Calculated properties

r2SCAN+rVV10 with HSE06 band edges gives C on As's site in MgBeSn2As4 in I-4 a transition level above valence band (0/-1) of 0.04 eV and a transition level below conduction band (0/-1) of 1.23 eV.